cubic NiPZn [F-43m] / r²SCAN / occupation n_3d per Ni atom: 9.0 / occupied Ni 3d band center relative to the Fermi level: -2.29 eV / occupation n_3d per Zn atom: 10 / occupied Zn 3d band center relative to the Fermi level: -7.49 eV / occupation n_3p per P atom: 4.1 / occupied P 3p band center relative to the Fermi level: -4.28 eV
orthorhombic CoMgNi [Imma] / r²SCAN / crystallographic density D$_x$: 5.96 g/cm³ / energy above the convex hull of competing phases: 31 meV/atom / atomisation energy per atom: 3.76 eV per atom / density of states at the Fermi level: 0.52 per eV per atom
YNb3Fe8 [P3m1], double counting: fixed, bands: pbesol, kelvin: 600 / PBEsol+DMFT at 600 K with a fixed double counting / magnetic-ion share of the DMFT DOS at the gap edge where that share is smaller (0 if gapless or if a wide band sets the gap): 0.00 %
In2Se3-oct on GeS / r2SCAN+rVV10 (remark: unreliable, as it has next to no gap) / areal binding energy: 16.06 meV/Å² / d$_{int}$: 3.241 Å / interface dipole (ID): 0.246 eV
triclinic Cu$_{19}$Sn$_{16}$ [P1] / r2SCAN+rVV10 / total magnetic moment per atom: 0.0 μ_B/atom
triclinic C$_9$H$_9$ClCuN$_5$ [P-1], (111) face, outermost layer H, subsurface CHCl / r2SCAN+rVV10 / γ$_{surf}$: 0.1 J/m^2
cubic Gd$_3$O$_{12}$Sc$_5$ [Ia-3d] / r²SCAN / occupation n_2p per O atom: 4.9 / oxygen 2p band centre (filled states only, valence band top at zero): -1.49 eV
triclinic Cr$_2$IrNi$_9$ [P-1] / r²SCAN / average QTAIM atomic volume of Cr: 9.8 Å³ / average QTAIM atomic volume of Ni: 11.0 Å³ / average QTAIM atomic volume of Ir: 16.4 Å³
cubic silver monoiodide [F-43m] / r2SCAN and r2SCAN+rVV10 (remark: signs depend on the cell's orientation) / ionic Pockels tensor component r$_{41}$^ion: -3.21 pm/V
tetragonal AuGa$_4$Pt$_3$ [P4/mmm] / PET-OMAD-S (machine-learned potential) (remark: doubtful: it relaxed to a cell whose proportions differ from the given one's by over 8%) / elastic modulus C$_{44}$: 19.17 GPa / Poisson's ratio (Voigt–Reuss–Hill average): 0.449 / isotropic aggregate V$_P$: 3.472 km s⁻¹ / transverse sound velocity v$_t$ of the polycrystalline aggregate: 1.059 km s⁻¹ / Θ$_D$ (elastic): 145.0 K
tetragonal Cu$_3$Fe$_6$Ni$_2$Pd [P4/mmm] / r²SCAN / V/N: 12 Å³ per atom
orthorhombic AsCaSbSrZn [Cmc2$_1$] / r2SCAN+rVV10 / energy above the hull (EAH): 73 meV/atom / atomisation energy per atom: 3.37 eV per atom / crystallographic density D$_x$: 4.70 g/cm³ / formation enthalpy with spin-orbit coupling: -1.027 eV per atom
PbF$_2$(111)/Pd$_3$P$_2$S$_8$(0001) stack / r2SCAN+rVV10 / W$_{sep}$: 0.111 J/m^2 / minimum interfacial distance: 3.20 Å / dipole-induced potential shift at the interface: 0.176 eV
orthorhombic Al$_{15}$Ir$_{24}$La$_8$Si [Cmm2] / r²SCAN / E$_f$: -0.9 eV per atom
triclinic AgGaS$_5$Zn$_3$ [P1], Li replacing Zn, site 1a at 0.01 0.79 0.41, in the growth that favours it most / r2SCAN with HSE06 band edges (remark: further charges may be stable) / formation energy at the VBM for charge state +1: 1.58 eV / formation energy at the VBM for charge state 0: 0.89 eV / formation energy at the VBM for charge state -1: 1.27 eV
monoclinic CaGe$_2$O$_7$Ti [C2], +1% biaxial strain in the (001) plane / HSE06+BSE / E$_b$ (lowest direct exciton): 1.172 eV / E$_X$ (lowest bright state): 3.888 eV / n at 589 nm including e–h interaction: 2.104
rhombohedral Co$_2$CuSc$_4$Zn [R-3m] / r²SCAN / perceptual lightness L*: 75 / CIE a*: 2 / CIE 1976 b* coordinate: 10 / metric chroma C*$_{ab}$: 10
ilmenite-type zinc metatitanate, Zn self-interstitial / HSE (remark: further charges may be stable) / (2+/+) level relative to the valence band maximum: 3.85 eV / (2+/+) level's depth below the conduction band minimum: 1.02 eV / (+/0) level relative to the valence band maximum: 4.00 eV / (+/0) level's depth below the conduction band minimum: 0.88 eV
monoclinic Bi$_2$In$_2$Sb$_2$Te$_9$ [C2/m], 2D sheet, 1 layer / r2SCAN+D3(BJ) / cleaving energy: 0.3 J/m^2
orthorhombic Ba$_3$SSn [Pnma] / G0W0@r2SCAN / onset energy of fast electron-initiated impact ionization (G0W0): 1.9 eV / G0W0 onset of fast hole-initiated impact ionisation: 5.9 eV / G_0W_0 lifetime τ$_e$ at E − E$_{CBM}$ = 15 eV: 0.32 fs / computed G0W0 band gap used for the impact ionization rates: 1.16 eV
monoclinic GeIr$_2$Sr$_2$ [C2/c] / r²SCAN / volume-normalised absorption cross-section of a small spherical particle in water over 400–700 nm: 13 μm²/μm³ / volume-normalised absorption cross-section of a small spherical particle in water over 700–1350 nm: 5.4 μm²/μm³
orthorhombic Ag$_2$I$_4$Ni [Fmm2] / r2SCAN+U+rVV10 / total magnetic moment per atom: 0.0 μ_B/atom
monoclinic Ge$_3$Sn$_2$Te$_5$ [Cm], neutral Cu interstitial, 40-atom cell / r²SCAN (remark: doubtful: the result may have an error that comes from the set-up or the analysis) / largest atomic shift in the host crystal: 0.690 Å
TiV5Pt2 [P-4m2] / r²SCAN / V/N: 14 Å³ per atom
cubic H$_6$Mg$_2$Ru [Fm-3m], +1% uniaxial strain along [111] / HSE / computed bandgap energy: 4.6 eV
HfGa2Al [P4/mmm] / r²SCAN / crystallographic density D$_x$: 8.57 g/cm³ / atomisation energy per atom: 4.29 eV per atom / density of states at the Fermi level: 0.379 per eV per atom
In2Al3N3P2 [R3m] / HSE / computed bandgap energy: 0.0 eV
hexagonal ScTi$_3$ [P6$_3$/mmc] / r²SCAN / Sc-site V$_{zz}$: 2.46 ×10²¹ V/m² / asymmetry parameter of the electric field gradient at Sc: 0.02 / abs(C$_Q$) for Sc: 13.1 MHz / highest-frequency Sc NQR line: 2.80 MHz / Ti-site V$_{zz}$: 2.37 ×10²¹ V/m² / asymmetry parameter of the electric field gradient at Ti: 0.30
monoclinic CdF$_5$Zn [C2/c] / r²SCAN / shortest Zn–F bond length: 1.88 Å / shortest Cd–F bond length: 2.12 Å
orthorhombic lithium orthogermanate [Cmcm], H interstitial / DD-RSH-CAM / (+/−) level relative to the valence band maximum: 6.36 eV / (+/−) level's depth below the conduction band minimum: 2.30 eV
monoclinic O$_8$V$_2$W [Cm] / r²SCAN / elastic constant C$_{46}$: 0.1 GPa
monoclinic Ba$_3$O$_9$VZr$_2$ [C2/m] / r2SCAN+U / abs(C$_Q$) for V: 4.92 MHz / highest-frequency V NQR line: 1.05 MHz